We ran r²SCAN+U on Bi4MnFe3O12 (space group P1, no. 1) and found that its spontaneous polarisation is 101 μC/cm² and its switching barrier upper bound is 46.5 meV/atom.

As measured, BaTiO3 (R3m) has a spontaneous polarisation of 33 μC/cm² (rhombohedral perovskite, sample possibly not fully detwinned). We ran r2SCAN on rhombohedral BaTiO3 (space group R3m) and found that its spontaneous polarisation is 44.0 μC/cm², its switching barrier upper bound is 8.7 meV/atom, its polar well depth upper bound is 8.7 meV/atom, its ideal switching field upper bound is 3.8 MV/cm and its non-polar reference's energy above the crystal is 8.7 meV/atom.

We ran r2SCAN on CaMg(AsO4)F (space group C2/c) and found that its spontaneous polarisation is 0.0 μC/cm².

We ran r2SCAN on Ba2SrTi3O9 (space group Cmm2, no. 35) and found that its spontaneous polarisation is 34.7 μC/cm², its switching barrier upper bound is 3.1 meV/atom, its polar well depth upper bound is 3.1 meV/atom, its ideal switching field upper bound is 1.7 MV/cm and its non-polar reference's energy above the crystal is 3.1 meV/atom.

We ran r2SCAN on SrCuF4 (space group Cmc21, no. 36) and found that its spontaneous polarisation is 11.3 μC/cm², its switching barrier upper bound is 19.3 meV/atom, its polar well depth upper bound is 19.3 meV/atom, its ideal switching field upper bound is 32.1 MV/cm and its non-polar reference's energy above the crystal is 19.3 meV/atom.

When YScO3 (yttrium scandate) (space group P63cm, no. 185) is calculated with r2SCAN, the spontaneous polarisation is 6.1 μC/cm², the switching barrier upper bound is 1.8 meV/atom, the polar well depth upper bound is 1.8 meV/atom, the ideal switching field upper bound is 5.3 MV/cm and the non-polar reference's energy above the crystal is 1.8 meV/atom.

When Mg2SeS (space group P3m1, no. 156) is calculated with r2SCAN, the spontaneous polarisation is 52.2 μC/cm², the switching barrier upper bound is 53.1 meV/atom, the polar well depth upper bound is 47.0 meV/atom, the ideal switching field upper bound is 22.0 MV/cm and the non-polar reference's energy above the crystal is 47.0 meV/atom.

We ran r²SCAN+rVV10 on Ba2YAlS5 (space group Cmc21, no. 36) and found that its spontaneous polarisation is 29.7 μC/cm², its switching barrier upper bound is 195 meV/atom, its polar well depth upper bound is 181 meV/atom, its ideal switching field upper bound is 104 MV/cm and its non-polar reference's energy above the crystal is 181 meV/atom.

When CaV5O7 (space group P21/m, no. 11) is calculated with r²SCAN+U, the spontaneous polarisation is 0.0 μC/cm².

We ran r2SCAN on BaNbVO6 (space group P3, no. 143) and found that its spontaneous polarisation is 2.9 μC/cm², its switching barrier upper bound is 29.5 meV/atom, its polar well depth upper bound is 29.5 meV/atom, its ideal switching field upper bound is 184 MV/cm and its non-polar reference's energy above the crystal is 29.5 meV/atom.